Simulation summary

GGA-PBEsol gives the tantalum titanium carbide TaTi₂C₃ (P-3m1) a mass per unit volume of 8.426 g/cc, an average distance from each atom to its closest neighbor of 2.168 Å, an a-axis lattice constant of 3.079 Å, a c lattice constant of 7.506 Å and an average nearest-neighbor distance at the 6-coordinate Ti site of 2.165 Å.

r²SCAN predicts that the gadolinium palladium phosphide GdPdP (P6₃/mmc) has a mass per unit volume of 8.49 g/cc, a formation energy with respect to competing phases of -39 meV atom⁻¹, an atomization energy per atom of 5.19 eV/atom and a D(E_F) of 0.28 per eV per atom.

r²SCAN predicts that YAu2Zn (Fm-3m) has a mass per unit volume of 11.68 g/cc, an atomization energy per atom of 3.76 eV/atom and a D(E_F) of 0.47 per eV per atom.

r2SCAN+D4 gives Li2AlNbO5 (P4/nmm) a mass per unit volume of 3.64 g/cc and a formation energy with respect to competing phases of 50 meV atom⁻¹.

r2SCAN+D4 gives CuNbBr₃Cl₃ (R3) a mass per unit volume of 3.77 g/cc and a formation energy with respect to competing phases of 22 meV atom⁻¹.

r²SCAN gives the rubidium titanium fluoride RbTi₂F₉ (C2/c) a mass per unit volume of 3.05 g/cc, a formation energy with respect to competing phases of -17 meV atom⁻¹ and an atomization energy per atom of 5.13 eV/atom.

r2SCAN+rVV10 predicts that RbGeCl₂F (P2₁/m) has a mass per unit volume of 2.83 g/cc, a formation energy with respect to competing phases of 71 meV atom⁻¹ and an atomization energy per atom of 3.57 eV/atom.

r²SCAN predicts that the yttrium beryllium boride YBeB₂ (Pbam) has a mass per unit volume of 3.86 g/cc, a formation energy with respect to competing phases of 221 meV atom⁻¹, an atomization energy per atom of 5.38 eV/atom and a D(E_F) of 0.46 per eV per atom.